Simulation summary

1. Fe₄Si₄U [I4/m]: PET-OMat-S (machine-learned potential) (remark: not the ground state) atomic volume 13.8 Å^3/atom
2. Na$_{3}$Ni$_{2}$RuO$_{6}$ [C2/m]: r2SCAN+U C11 252 GPa, C12 87.9 GPa, C13 59.7 GPa, C22 253 GPa, C23 60.9 GPa, C33 194 GPa
3. Au(111) deposited on MgF$_{2}$(100): r2SCAN+rVV10 d$_{min}$ (film–substrate) 2.85 Å, interface dipole -0.03 eV
4. La6Pd5Ag [Immm]: r2SCAN n(Ag 4d) per atom summed over filled states 9.7, DOS-weighted average of E − E$_{F}$ over occupied Ag 4d states -5.27 eV
5. Cs$_{2}$MnSnS$_{4}$ [Fddd]: r2SCAN+rVV10 mean Mn spin magnetic moment including the spin polarization it induces 5 μ_B
6. K$_{2}$SnGeCl$_{6}$ [R3]: r2SCAN band gap E$_{g}$ neglecting spin-orbit coupling (r2SCAN) 2.66 eV
7. ZrNb$_{6}$Sn$_{6}$ [P6/mmm], tin-119 Mössbauer spectra: r2SCAN ⟨δ⟩ relative to CaSnO$_{3}$ or SnO$_{2}$ 1.79 mm/s
8. SiO$_{2}$(110) [I$\bar{4}$2d] deposited on InGaN$_{2}$(010) [wurtzite (10-10)]: r2SCAN+rVV10 d$_{min}$ (film–substrate) 1.71 Å
9. CsSrMoF6 [Imma]: r2SCAN+U magnetization 0.21 T
10. Ra$_{2}$InO$_{3}$Br [P4/nmm]: r2SCAN E$_{hull}$ 0.0 meV atom⁻¹, cohesive energy of the solid 4.55 eV per atom, ρ 7.68 g/cm^3, spin-orbit-corrected formation energy per atom -2.384 eV per atom
11. Pb$_{2}$ZrTiO$_{6}$ [P4mm]: r2SCAN elastic compliance sum S$_{11}$ + S$_{12}$ at 0 K 5.20 1/TPa, elastic compliance S$_{13}$ at 0 K -4.23 1/TPa, elastic compliance S$_{33}$ at 0 K 17.0 1/TPa
12. Fe2Co [Cmmm]: r2SCAN + spin-orbit coupling orbital magnetic moment of cobalt with spins along the b axis 0.068 μ_B, orbital contribution to the Co magnetic moment with spins oriented along the c axis 0.068 μ_B